Task: estimate the r2SCAN meta-GGA result for Ba₂LuSi₂O₂Se₄F₃ (space group P4/mmm, No. 123).
Answer: magnetic moment 0.00 μB per formula unit

Q: What does MS2 give for hcp chromium monohydride (remark: in its own antiferromagnetic order)?
A: The magnetic moment is 0.00 μB per formula unit.

Task: estimate the r²SCAN+rVV10 result for Bi2Se3 (space group P63/m).
Answer: net moment per formula unit 0.00 μB

Task: estimate the r²SCAN+U result for NaNiScF₆ (space group P-31c, No. 163).
Answer: total spin moment 2.00 μB per formula unit

Task: estimate the DFT (PBE) result for GdPtHgAg (space group F-43m, No. 216) (remark: another spin order may be lower).
Answer: net moment 7.12 μB/formula unit

Q: What does r²SCAN+U give for Fe3O2F5 (space group C2221)?
A: The magnetic moment is 0.00 μB/formula unit.

Q: What does r2SCAN meta-GGA give for FeSbAs (space group P2₁/c, No. 14)?
A: The magnetic moment is 0.00 μB per formula unit.

Task: estimate the r²SCAN+rVV10 result for Mg₂Ti(CN₂)N₂ (space group P-3m1, No. 164).
Answer: magnetic moment 0.00 μB per formula unit